Simulation summary

ScGe (I4₁/amd) / DFT (r2SCAN) / average Sc Bader charge 1.47 e / average Ge Bader charge -1.47 e
C₁₉H₁₅N₂P (P1̄) / r2SCAN+rVV10 / average C Bader charge -0.01 e / average H Bader charge 0.08 e / average P Bader charge 1.88 e / average N Bader charge -1.44 e
Sr₃La₃ScTe₈ (R3̄m) / r2SCAN+rVV10 / average Sr Bader charge 1.44 e / average La Bader charge 1.64 e / average Sc Bader charge 1.69 e / average Te Bader charge -1.37 e
Sc6ZnAs2 (P-62m) / DFT (r2SCAN) / average Sc Bader charge 1.22 e / average Zn Bader charge -2.82 e / average As Bader charge -2.24 e
K2CoBr5 (I4mm) / r2SCAN+U+rVV10 / average K Bader charge 0.87 e / average Co Bader charge 1.06 e / average Br Bader charge -0.56 e
Cs₂PbBi (Pbcm) / r2SCAN+rVV10 / average Cs Bader charge 0.66 e / average Pb Bader charge -0.29 e / average Bi Bader charge -1.03 e
K₂TeS₄ (C2/m) / r2SCAN+rVV10 / average K Bader charge 0.82 e / average Te Bader charge 0.52 e / average S Bader charge -0.54 e
Cs₂HgSnI₄ (C2/m) / r2SCAN+rVV10 / average Cs Bader charge 0.80 e / average Hg Bader charge -0.06 e / average Sn Bader charge 1.00 e / average I Bader charge -0.64 e